DFT results

Task: estimate the GGA-PBEsol result for NbVMoAu (P4/nmm).
Answer: conventional cell volume (8 atoms) 126.1 Å³

Q: What does r2SCAN+U give for CuCo2F9 (C2)?
A: The unit-cell volume is 323.0 Å³, the number of atoms in the cell is 24 and the volume per atom is 13.46 Å³.

Q: What does r2SCANh give for Cu2GaBS4 (I-4)?
A: The unit cell volume (Z = 2) is 260.2 Å³.

Task: estimate the PET-OMat-S (machine-learned potential) result for L12 MnPt₃.
Answer: conventional cell volume (4 atoms) 60.36 Å³

Task: estimate the rSCAN result for diamond cubic Si (Fd-3m).
Answer: unit-cell volume 160.5 Å³, number of atoms in the cell 8 and volume per atom 20.07 Å³

Q: What does r²SCAN give for PdHf₂O₅ (P2₁/c, no. 14)?
A: The unit cell volume (Z = 4) is 381.8 Å³.

Task: estimate the PET-MAD-S 1.6 (machine-learned potential) result for orthorhombic NiGe (Pnma).
Answer: conventional cell volume (8 atoms) 106.4 Å³

Task: estimate the LAK result for C15 ZrCr2 (Fd-3m).
Answer: unit-cell volume 374.0 Å³, number of formula units Z 8 and volume per atom 15.58 Å³

Q: What does PBE+D4 give for In2AlAs3 (Imm2)?
A: The conventional cell volume is 316.6 Å³ and the number of formula units Z is 2.

Q: What does r²SCAN give for LiAg₂BiCl₆ (R3, no. 146)?
A: The unit-cell volume (hexagonal axes, 30 atoms) is 734.0 Å³ and the volume per atom is 24.47 Å³.

Task: estimate the r²SCAN result for Rh4Ir5 (Immm).
Answer: unit cell volume (18 atoms) 251.6 Å³ and volume per atom 13.98 Å³

Task: estimate the r2SCAN+rVV10 result for delafossite CuTaN₂ (R3̄m, no. 166).
Answer: unit cell volume (hexagonal axes) 147.5 Å³ and number of formula units Z 3

Q: What does r2SCAN+rVV10 give for Na₂ScSbSe₄ (P2/m, no. 10)?
A: The volume of the unit cell is 192.3 Å³ and the number of formula units Z is 1.

Q: What does mBEEF give for Sc4Se4TeS (C2/m)?
A: The cell volume (20 atoms) is 513.4 Å³ and the volume per atom is 25.67 Å³.

Task: estimate the r²SCAN result for AcOCl (P4/nmm, no. 129).
Answer: cell volume V 129.4 Å³ and number of atoms in the cell 6

Q: What does r²SCAN give for CsBiSbF7 (P1)?
A: The unit-cell volume is 195.6 Å³ and the number of atoms in the cell is 10.

Task: estimate the r²SCAN result for AuCu3-type YSn₃.
Answer: unit-cell volume (4 atoms) 103.5 Å³ and volume per atom 25.89 Å³

Q: What does rev-vdW-DF2 give for HI (Pnma, no. 62)?
A: The volume of the unit cell is 221.4 Å³ and the number of atoms in the cell is 8.

Q: What does PET-OMat-S (machine-learned potential) give for Cu₄PtAl₅ (P4/mmm, no. 123)?
A: The cell volume V (10 atoms) is 136.4 Å³.

Q: What does PET-OMat-S (machine-learned potential) give for SrSiTaVO₈ (P3, no. 143)?
A: The cell volume is 174.6 Å³, the number of atoms in the cell is 12 and the volume per atom is 14.55 Å³.

Q: What does r²SCAN give for Sn2P5O15 (Pc)?
A: The unit cell volume (Z = 2) is 618.2 Å³.

Task: estimate the PET-OMAD-S (machine-learned potential) result for La₂CuZnSi₂ (P6̄m2, no. 187).
Answer: unit cell volume (6 atoms) 126.8 Å³

Task: estimate the rigid-ion Morse (force field) result for BaCaZr₂O₆ (P4/mmm, no. 123).
Answer: cell volume V 143.9 Å³ and number of atoms in the cell 10

Task: estimate the r²SCAN result for YScTa₂O₈ (P2, no. 3).
Answer: unit cell volume 146.1 Å³ and number of atoms in the cell 12